Computed values

* intermetallic Ca3Zn3Al [C2/m, no. 12]: DFT-r2SCAN energy above hull (E_hull) 18 meV atom⁻¹, cohesive energy (E_coh) 2.32 eV atom⁻¹, density of states at the Fermi level 0.55 per eV per atom, band value of the electronic specific heat coefficient 9.10 mJ/(mol K²), calculated density 3.36 g cm⁻³
* intermetallic CaLa5In4 [P4/mmm, no. 123]: DFT-r2SCAN energy above hull (E_hull) 94 meV atom⁻¹, cohesive energy (E_coh) 3.63 eV atom⁻¹, density of states at the Fermi level 0.78 per eV per atom, band value of the electronic specific heat coefficient 18.4 mJ/(mol K²), calculated density 6.03 g cm⁻³
* intermetallic ZrPd9In2 [P4/mmm, no. 123]: DFT-r2SCAN energy above hull (E_hull) 11 meV atom⁻¹, cohesive energy (E_coh) 4.58 eV atom⁻¹, density of states at the Fermi level 0.45 per eV per atom, band value of the electronic specific heat coefficient 12.6 mJ/(mol K²), calculated density 11.06 g cm⁻³
* Cr3GaC [Cmcm]: DFT-r2SCAN energy above hull (E_hull) 50 meV atom⁻¹, cohesive energy (E_coh) 4.22 eV atom⁻¹, density of states at the Fermi level 0.57 per eV per atom, band value of the electronic specific heat coefficient 6.70 mJ/(mol K²), calculated density 6.66 g cm⁻³
* Hg3PaS2Cl6 [C2/m, no. 12]: r2SCAN+rVV10 energy above hull (E_hull) 55 meV atom⁻¹, cohesive energy (E_coh) 3.16 eV atom⁻¹, density of states at the Fermi level 0.27 per eV per atom, band value of the electronic specific heat coefficient 7.6 mJ/(mol K²), calculated density 5.58 g cm⁻³, formation energy per atom including spin-orbit coupling -1.227 eV atom⁻¹
* intermetallic Ca3PdSn5 [P-62m, no. 189]: DFT-r2SCAN energy above hull (E_hull) 25 meV atom⁻¹, cohesive energy (E_coh) 3.59 eV atom⁻¹, density of states at the Fermi level 0.37 per eV per atom, band value of the electronic specific heat coefficient 7.83 mJ/(mol K²), calculated density 5.80 g cm⁻³, formation energy per atom including spin-orbit coupling -0.628 eV atom⁻¹
* intermetallic Ca3Cu8Ga3 [C2/m, no. 12]: DFT-r2SCAN energy above hull (E_hull) 53 meV atom⁻¹, cohesive energy (E_coh) 3.50 eV atom⁻¹, density of states at the Fermi level 0.41 per eV per atom, band value of the electronic specific heat coefficient 13.6 mJ/(mol K²), calculated density 6.05 g cm⁻³
* Sc6Co2Bi [Immm]: DFT-r2SCAN energy above hull (E_hull) 48 meV atom⁻¹, cohesive energy (E_coh) 4.30 eV atom⁻¹, density of states at the Fermi level 0.62 per eV per atom, band value of the electronic specific heat coefficient 13.23 mJ/(mol K²), calculated density 5.31 g cm⁻³, formation energy per atom including spin-orbit coupling -0.300 eV atom⁻¹
* Rh2WO6 [P42/mnm]: DFT-r2SCAN energy above hull (E_hull) 0.0 meV atom⁻¹, cohesive energy (E_coh) 5.52 eV atom⁻¹, density of states at the Fermi level 0.03 per eV per atom, band value of the electronic specific heat coefficient 0.63 mJ/(mol K²), calculated density 8.31 g cm⁻³, formation energy per atom including spin-orbit coupling -1.524 eV atom⁻¹
* Nb5Rh4Zn [P4/mmm]: DFT-r2SCAN energy above hull (E_hull) 84 meV atom⁻¹, cohesive energy (E_coh) 5.91 eV atom⁻¹, density of states at the Fermi level 0.75 per eV per atom, band value of the electronic specific heat coefficient 17.6 mJ/(mol K²), calculated density 9.97 g cm⁻³
* intermetallic TiVCr [Imma, no. 74]: DFT-r2SCAN energy above hull (E_hull) 77 meV atom⁻¹, cohesive energy (E_coh) 4.21 eV atom⁻¹, density of states at the Fermi level 1.34 per eV per atom, band value of the electronic specific heat coefficient 9.48 mJ/(mol K²), calculated density 5.97 g cm⁻³
* intermetallic Er3Ni6Ga2 [Im-3m, no. 229]: DFT-r2SCAN energy above hull (E_hull) 0.0 meV atom⁻¹, density of states at the Fermi level 0.58 per eV per atom, band value of the electronic specific heat coefficient 15.0 mJ/(mol K²), calculated density 9.78 g cm⁻³
* calcium manganese rhodium oxide (Ca2MnRhO6) [P21/m, no. 11]: r2SCAN+U energy above hull (E_hull) 36 meV atom⁻¹, density of states at the Fermi level 0.35 per eV per atom, band value of the electronic specific heat coefficient 8.2 mJ/(mol K²), calculated density 5.11 g cm⁻³
* intermetallic Sr11In3Ga4 [Fm-3m, no. 225]: DFT-r2SCAN energy above hull (E_hull) 5 meV atom⁻¹, cohesive energy (E_coh) 2.57 eV atom⁻¹, density of states at the Fermi level 0.33 per eV per atom, band value of the electronic specific heat coefficient 13.9 mJ/(mol K²), calculated density 4.03 g cm⁻³
* yttrium vanadium platinum silicide (Y2VPt3Si4) [P-4m2, no. 115]: DFT-r2SCAN energy above hull (E_hull) 19 meV atom⁻¹, cohesive energy (E_coh) 5.93 eV atom⁻¹, density of states at the Fermi level 0.22 per eV per atom, band value of the electronic specific heat coefficient 5.2 mJ/(mol K²), calculated density 8.92 g cm⁻³, formation energy per atom including spin-orbit coupling -1.063 eV atom⁻¹
* intermetallic Sr2Au3Sn [Imm2, no. 44]: DFT-r2SCAN energy above hull (E_hull) 85 meV atom⁻¹, cohesive energy (E_coh) 3.57 eV atom⁻¹, density of states at the Fermi level 0.53 per eV per atom, band value of the electronic specific heat coefficient 7.44 mJ/(mol K²), calculated density 8.81 g cm⁻³, formation energy per atom including spin-orbit coupling -0.722 eV atom⁻¹
* Sc2Nb [C2/m]: DFT-r2SCAN energy above hull (E_hull) 80 meV atom⁻¹, cohesive energy (E_coh) 4.75 eV atom⁻¹, density of states at the Fermi level 0.85 per eV per atom, band value of the electronic specific heat coefficient 6.00 mJ/(mol K²), calculated density 4.62 g cm⁻³
* Co3P2 (cobalt(II) phosphide) [P-4m2, no. 115]: DFT-r2SCAN energy above hull (E_hull) 76 meV atom⁻¹, cohesive energy (E_coh) 4.59 eV atom⁻¹, density of states at the Fermi level 0.66 per eV per atom, band value of the electronic specific heat coefficient 7.80 mJ/(mol K²), calculated density 7.05 g cm⁻³
* intermetallic ZrPt2Au [I4/mmm, no. 139]: DFT-r2SCAN energy above hull (E_hull) 26 meV atom⁻¹, cohesive energy (E_coh) 6.03 eV atom⁻¹, density of states at the Fermi level 0.30 per eV per atom, band value of the electronic specific heat coefficient 2.80 mJ/(mol K²), calculated density 16.69 g cm⁻³, formation energy per atom including spin-orbit coupling -0.894 eV atom⁻¹
* intermetallic Y3Pt4Ga7 [C2/m, no. 12]: DFT-r2SCAN energy above hull (E_hull) 22 meV atom⁻¹, cohesive energy (E_coh) 4.89 eV atom⁻¹, density of states at the Fermi level 0.43 per eV per atom, band value of the electronic specific heat coefficient 14.3 mJ/(mol K²), calculated density 10.01 g cm⁻³, formation energy per atom including spin-orbit coupling -0.954 eV atom⁻¹
* Fe2Ga [Pnma]: DFT-r2SCAN energy above hull (E_hull) 26 meV atom⁻¹, cohesive energy (E_coh) 4.15 eV atom⁻¹, density of states at the Fermi level 0.41 per eV per atom, band value of the electronic specific heat coefficient 2.88 mJ/(mol K²), calculated density 8.08 g cm⁻³
* lanthanum chromium nitride (La3Cr2N6) [I4/mmm, no. 139]: DFT-r2SCAN energy above hull (E_hull) 111 meV atom⁻¹, cohesive energy (E_coh) 5.51 eV atom⁻¹, density of states at the Fermi level 0.37 per eV per atom, band value of the electronic specific heat coefficient 9.6 mJ/(mol K²), calculated density 6.77 g cm⁻³
* intermetallic MgPtIn [P-62m, no. 189]: DFT-r2SCAN energy above hull (E_hull) 51 meV atom⁻¹, cohesive energy (E_coh) 3.91 eV atom⁻¹, density of states at the Fermi level 0.32 per eV per atom, band value of the electronic specific heat coefficient 2.28 mJ/(mol K²), calculated density 9.87 g cm⁻³, formation energy per atom including spin-orbit coupling -0.617 eV atom⁻¹
* EuNiOSe [P4/nmm]: DFT-r2SCAN energy above hull (E_hull) 26 meV atom⁻¹, cohesive energy (E_coh) 4.87 eV atom⁻¹, density of states at the Fermi level 0.80 per eV per atom, band value of the electronic specific heat coefficient 7.48 mJ/(mol K²), calculated density 7.43 g cm⁻³